DFT results

Task: estimate the r2SCAN meta-GGA result for Nb₅Ni₄P₄ (301) (space group I4/m, tetragonal) (nonmagnetic calculation).
Answer: work function φ 4.27 eV

Q: What does r2SCAN meta-GGA give for LuTaRu₄Sn₂ (01-15) (space group R-3m, rhombohedral)?
A: The work function φ is 3.92 eV.

Q: What does GGA-PBEsol give for LuIr₃Ga₂ (21-31) (space group P6/mmm, hexagonal)?
A: The work function φ is 4.57 eV.

Q: What does r2SCAN meta-GGA give for the (001) surface of Os2Al3 (space group I4/mmm)?
A: The work function φ is 3.22 eV.